Calculated properties

Ba3 O9 Tc2 Y1 (P6₃/mmc) was studied in r²SCAN, where its mean Bader basin volume (Ba) equals 22.8 Å³, its mean Bader basin volume (Y) equals 11.8 Å³, its mean Bader basin volume (Tc) equals 9.7 Å³ and its mean Bader basin volume (O) equals 13.3 Å³.